r2SCAN gives Al6Ag12Mg in R-3 a field gradient Vzz (Mg) of -0.19 ×10²¹ V/m², a field gradient's asymmetry (Mg) of 0.00, a quadrupole coupling size (Mg) of 0.907 MHz, a highest NQR line (Mg) of 0.272 MHz, a field gradient Vzz (Al) of -0.36 ×10²¹ V/m² and a field gradient's asymmetry (Al) of 0.84. r2SCAN+rVV10 gives VCuTl2S4 in Fddd a field gradient Vzz (Tl) of 3.04 ×10²¹ V/m², a field gradient's asymmetry (Tl) of 0.78, a field gradient Vzz (Cu) of -1.49 ×10²¹ V/m², a field gradient's asymmetry (Cu) of 0.74, a quadrupole coupling size (Cu) of 7.94 MHz and a highest NQR line (Cu) of 4.32 MHz.